DFT results

* Be2GaN2Cl [P-6m2]: PET-MAD-S 1.6+D3(BJ) (machine-learned potential) volume of the unit cell (Z = 1) 58.37 Å³, volume per atom 9.729 Å³
* EuCo2Si2 [I4/mmm]: MACE-MPA-0 (machine-learned potential) volume of the conventional unit cell (Z = 2) 156.5 Å³
* ZrTiN [Cmmm]: vdW-DF unit cell volume (12 atoms) 176.8 Å³
* LiAg24Sr7F48 [Cmm2]: HSE06 conventional cell volume 2779 Å³, number of atoms in the cell 160
* KCN [R3m]: r2SCAN volume of the unit cell (hexagonal axes) 173.7 Å³, number of formula units Z 3
* ZnCr2O(PO4)2 [Pnma]: r²SCAN+U unit cell volume 621.0 Å³, number of atoms in the cell 56
* SbVTe4 [P-6m2]: PBE+D3(BJ) cell volume V (Z = 1) 160.0 Å³, volume per atom 26.66 Å³
* Ti4Ni3Pd [Amm2]: r2SCAN unit cell volume (16 atoms) 221.8 Å³